the fcc Pd (110)/monoclinic MgV2O6 (001) interface was studied in r²SCAN+rVV10 (remark: this method failed a lab check: work of separation), where its work of separation equals 1.22 J/m².
Within r²SCAN+rVV10, the rhombohedral GaF3 (0001)/trigonal HfS2 (0001) interface is found to have a work of separation of 0.09 J/m², a shortest distance across of 2.94 Å and an interface dipole of 0.02 eV.
P63/mmc Ru(10-10) on F-43m ZnTe(110) was studied in r²SCAN+rVV10 (remark: this method failed a lab check: work of separation), where its work of separation equals 1.95 J/m².
Within r²SCAN+rVV10, C2/m Ni3Sn4(001) on Pm-3m SrZrO3(100) (remark: this method failed a lab check: work of separation) is found to have a work of separation of 1.30 J/m².
Within r²SCAN+rVV10, Cr(110) on TiO2(101) (anatase structure) (remark: this method failed a lab check: a work of adhesion's change between two substrates) is found to have a work of separation of 1.75 J/m², a work of adhesion (at most twice the metal's surface energy) of 1.75 J/m² and a contact angle of 116 degrees.
Within r²SCAN+rVV10, I4/mcm Ta2Ni(101) on P21/c NdS2(100) (remark: this method failed a lab check: work of separation) is found to have a work of separation of 2.19 J/m².
P4132 Nb3Al2C(110) on Pm-3m LuMg(110) was studied in r²SCAN+rVV10, where its work of separation equals 3.09 J/m², its shortest distance across equals 2.27 Å and its contact potential equals 0.45 eV.
the tetragonal SrO2 (001)/monoclinic Cu2SiS3 (010) interface was studied in r²SCAN+rVV10, where its work of separation equals 1.28 J/m², its shortest distance across equals 1.57 Å and its interface dipole equals -0.19 eV.
Within r²SCAN+rVV10, the trigonal MgCl2 (0001)/monoclinic Te2O5 (001) interface is found to have a work of separation of 0.150 J/m², a shortest distance across of 2.99 Å and an interface dipole of -0.0832 eV.
Within r²SCAN+rVV10, I41/amd CaCrO4(101) on I4/mmm Ba2SnO4(001) is found to have a work of separation of 0.831 J/m², a shortest distance across of 2.19 Å and an interface dipole of 0.182 eV.
Within r²SCAN+rVV10, the half-Heusler LiZnN (110)/cubic antiperovskite Ca3PN (110) interface is found to have a work of separation of 1.48 J/m², a shortest distance across of 1.86 Å and an interface dipole of 2.64 eV.
Within r²SCAN+rVV10, P42/mnm MgF2(100) on Pnma GeSe(100) is found to have a work of separation of 0.21 J/m², a shortest distance across of 2.94 Å and an interface dipole of 0.04 eV.
the bcc Ta (110)/rhombohedral Sb2Te2Se (0001) interface was studied in r²SCAN+rVV10 (remark: this method failed a lab check: work of separation), where its work of separation equals 2.14 J/m².
Within r²SCAN+rVV10, the SnSe (010) (Cmcm)/rhombohedral RbNdSe2 (10-11) interface is found to have a work of separation of 0.30 J/m², a shortest distance across of 3.06 Å and an interface dipole of 1.25 eV.
Fm-3m Ag(111) on Pm-3m TiRu(111) was studied in r²SCAN+rVV10, where its work of separation equals 2.85 J/m², its shortest distance across equals 2.58 Å and its contact potential equals 0.222 eV.
Within r²SCAN+rVV10, the cubic ZnSe (110)/orthorhombic antiperovskite Sr3SiO (100) interface is found to have a work of separation of 1.36 J/m², a shortest distance across of 2.21 Å and an interface dipole of 2.31 eV.
the body-centered tetragonal In (101)/tetragonal PdHg (110) interface was studied in r²SCAN+rVV10, where its work of separation equals 1.67 J/m², its shortest distance across equals 2.76 Å and its contact potential equals -0.509 eV.
Within r²SCAN+rVV10, Fm-3m Li2O(111) on Fm-3m ZrO2(111) is found to have a work of separation of 0.386 J/m², a shortest distance across of 2.30 Å and an interface dipole of -0.461 eV.
the hexagonal Ti2InN (0001)/orthorhombic HfSi (110) interface was studied in r²SCAN+rVV10, where its work of separation equals 3.61 J/m², its shortest distance across equals 2.53 Å and its contact potential equals 1.09 eV.
Within r²SCAN+rVV10, Fm-3m LaS(100) on R-3m PtCoO2(01-12) is found to have a work of separation of 2.17 J/m², a shortest distance across of 2.27 Å and a contact potential of -3.04 eV.
I4/m Nb5Se4(110) on P63/mmc Zr2N2S(10-10) was studied in r²SCAN+rVV10 (remark: this method failed a lab check: work of separation), where its work of separation equals 0.73 J/m².
Within r²SCAN+rVV10, the tetragonal SrTiN2 (001)/tetragonal Rb2HgO2 (101) interface is found to have a work of separation of 0.493 J/m², a shortest distance across of 2.55 Å and an interface dipole of 1.84 eV.
the cubic Pd13Te3 (110)/rhombohedral KPrS2 (10-14) interface was studied in r²SCAN+rVV10 (remark: this method failed a lab check: work of separation), where its work of separation equals 1.13 J/m².
Within r²SCAN+rVV10, the hexagonal MoN (11-20)/fcc Au (111) interface, coincidence cell 2 is found to have a work of separation of 2.25 J/m², a shortest distance across of 2.53 Å and a contact potential of -1.10 eV.
the hexagonal HfB2 (0001)/InSe (0001) (P63/mmc) interface was studied in r²SCAN+rVV10 (remark: this method failed a lab check: work of separation), where its work of separation equals 2.17 J/m².
Fm-3m Pt(100) on I4/m Hf5Te4(110), fit 2 was studied in r²SCAN+rVV10, where its work of separation equals 2.99 J/m², its shortest distance across equals 2.54 Å and its contact potential equals 2.37 eV.
the monoclinic LaTaO4 (001)/sulvanite-type Cu3VSe4 (110) interface, coincidence cell 2 was studied in r²SCAN+rVV10, where its work of separation equals 0.960 J/m², its shortest distance across equals 1.87 Å and its interface dipole equals -0.877 eV.
the tetragonal AgInSe2 (110)/cubic SrCl2 (110) interface was studied in r²SCAN+rVV10, where its work of separation equals 0.37 J/m², its shortest distance across equals 2.47 Å and its interface dipole equals 1.31 eV.
the α2-Ti3Al (0001)/fcc Ag (111) interface was studied in r²SCAN+rVV10, where its work of separation equals 3.18 J/m², its shortest distance across equals 2.80 Å and its contact potential equals -0.12 eV.
Within r²SCAN+rVV10, the orthorhombic PtGe2 (110)/rhombohedral B6P (10-11) interface (remark: this method failed a lab check: work of separation) is found to have a work of separation of 2.41 J/m².
Within r²SCAN+rVV10, Cmcm Sr3Sn2O7(001) on I-42d CuInSe2(103) is found to have a work of separation of 1.35 J/m², a shortest distance across of 2.06 Å and an interface dipole of -0.87 eV.
P-31c Ti6O(10-10) on I-42m V3S(101) was studied in r²SCAN+rVV10, where its work of separation equals 3.93 J/m², its shortest distance across equals 2.42 Å and its contact potential equals -0.79 eV.